Calculated properties

Cr2Mo3 (#123), under uniaxial strain of +2.4% in the [001] direction by DFT (LDA) => density of states within about 0.2 eV of the Fermi level 0.697 states/eV per atom
AlFeCoSe4 (#91) by DFT (r2SCAN) => electron effective mass 2.30 electron masses
PdCoMgO3 (#156) by r2SCAN+U => density 6.60 g/cm³, energy above competing phases 35 meV/atom, states at Fermi level 0.16 per eV per atom
Hf3ZrO8 (P1), at 300 K by DFT (r2SCAN) => lattice thermal conductivity (a) 8.7 W/(m K), lattice thermal conductivity (b) 10 W/(m K), lattice thermal conductivity (c) 9.3 W/(m K)
Mo4S2Se3Te3 (#1), I_Te center (site 2 of 3), 1 out of 6 by rVV10 (remark: doubtful: it relaxed to a cell whose proportions differ from the given one's by over 8%) => substitution energy 0.45 eV
Ba3Ni (Cmcm) by r2SCAN+rVV10 => electrons outside the atoms per formula unit 0.03
Nb2S9 (#2) by r2SCAN+rVV10 => highest phonon frequency 561 cm-1, mean phonon frequency 259 cm-1, Debye temperature of the mean phonon frequency 498 K, widest phonon gap 44 cm-1, zero point energy 48.3 meV/atom, isochoric specific heat at 298 K 0.497 J/(g K)
tetragonal CuInSe2(110) on a tetragonal CdSnP2(110) substrate by r2SCAN+rVV10 => work of separation 1.38 J/m², shortest distance across 2.23 Å, interface dipole 0.05 eV
GaAg3Y (#59) by DFT (r2SCAN) => interband ε2 (3 eV) 11, interband ε2 (5 eV) 5.5
La2Ag2Al (Immm) by DFT (r2SCAN) => elastic Debye temperature 169.8 K
RhZr3Sc3Te2 (#189) by DFT (r2SCAN) => width of hyperbolic range 0.00 eV, mean interband ε2 from 800 to 2500 nm 37
Na2SrMgP2O8 (#15), holes by r2SCAN + spin-orbit coupling (remark: The holes are so heavy that they may hop rather than move in bands, which the calculation assumes) => Seebeck coefficient at 900 K (doping 1e+18 per cm³) 868 μV/K, Seebeck coefficient at 900 K (doping 1e+19 per cm³) 669 μV/K, Seebeck coefficient at 900 K (doping 1e+20 per cm³) 471 μV/K, Seebeck coefficient at 900 K (doping 1e+21 per cm³) 274 μV/K